First-principles data

r2SCAN+U+rVV10 run on Bi2NiO5 [Pna21] finished: largest atomic magnetic moment = 1.65 μB, μ0M = 0.00 T, energy advantage of parallel spin alignment over the best alternative arrangement = -41 meV per magnetic atom
HISS+SOC run on Pb6S2SeTe3 [C2/m] finished: computed band gap = 0.4 eV
HSE06 run on SrCuW₂O₈ [P1̄] finished: largest unsigned sphere-projected magnetic moment among copper sites = 0.75 μB
PBEsol+DMFT run on VS₂ [P6̄m2], fixed MoS₂ cell finished: long-time d-shell moment in the paramagnet (maximum over sites) = 0.488 μB, maximum instantaneous local moment of a d shell = 1.807 μB, ratio of the quasiparticle effective mass to the band mass = 1.504
r2SCAN run on SrMgAu₂Ga(101) surface [I4̄m2], terminated by half a plane of Sr, with Ga beneath finished: work function φ = 3.0 eV
r2SCAN+rVV10 run on K2NiVS4 [Fddd] finished: net spin moment = 0.0 μB/atom
r2SCAN run on MgNiRhIn [F4̄3m] finished: E_f = -0.4 eV/atom
r2SCAN run on Cu₃Sn [P6₃/mmc], -2.4% equibiaxial strain in (112̄0) finished: cell parameter a = 5.487 angstrom, unit-cell edge length c = 4.141 angstrom, D_calc = 9.271 g/cm^3, average nearest-neighbor distance = 2.579 angstrom, distance from copper to the closest atom in its first coordination shell = 2.547 angstrom, longest Cu–neighbour distance in the first coordination sphere = 3.127 angstrom; vs measured: unstrained Cu3Sn (phase not stated): density = 8.9 g/cm³ (298 K)